Simulation summary

vdW-DF3-opt2 gives Lu(SH)S [#36] a cell volume V of 341.6 Å³ and a number of atoms in the cell of 16.
r2SCAN predicts that Zr₃Pt₄Sb₂As₂ [#121] has a cell volume V of 485.2 Å³, a number of atoms in the cell of 22 and a volume per atom of 22.06 Å³.
PET-OMAD-S+D3(BJ) (machine-learned potential) gives HfO2 [Pmn21] a cell volume V of 64.72 Å³ and a number of atoms in the cell of 6.
r2SCAN predicts that Li2TlBO3 [P-1] has a cell volume V (Z = 2) of 191.1 Å³.
optB88-vdW predicts that Y₂LuAlS₆ [#146] has a cell volume V (hexagonal axes) of 674.4 Å³ and a number of formula units Z of 3.
PET-MAD-S 1.6 (machine-learned potential) gives Al₂InGa₃As₆ [#157] a cell volume V (12 atoms) of 285.0 Å³.
PET-OMAD-S (machine-learned potential) gives GaBP₂ [#156] a cell volume V (4 atoms) of 62.05 Å³.
r2SCAN+rVV10 predicts that NiSn₂Te₃ [#194] has a cell volume V (Z = 2) of 357.0 Å³.
r2SCAN predicts that orthorhombic BiVO₄ has a cell volume V (24 atoms) of 319.2 Å³.
PBE+D3(BJ) gives Sb₄STe₅ [#6] a cell volume V of 303.1 Å³ and a number of formula units Z of 1.
r2SCAN gives Ce₂Rh₂Ga [#15] a cell volume V (20 atoms) of 417.8 Å³.
HISS predicts that Y₄AlGa₃O₁₂ [#2] has a cell volume V of 212.3 Å³, a number of formula units Z of 1 and a volume per atom of 10.62 Å³.
r2SCAN+rVV10 predicts that Na₂RaSb₂ [#139] has a cell volume V of 334.3 Å³ and a number of formula units Z of 2.
PET-OMat-S (machine-learned potential) predicts that D022 VPt3 [I4/mmm] has a cell volume V of 119.5 Å³ and a number of formula units Z of 2.
PET-OMat-S (machine-learned potential) gives Cs2TlInBr4 [P2/m] a cell volume V (8 atoms) of 352.3 Å³.
PBEsol gives cubic perovskite CsGeI₃ a cell volume V of 198.8 Å³ and a number of formula units Z of 1.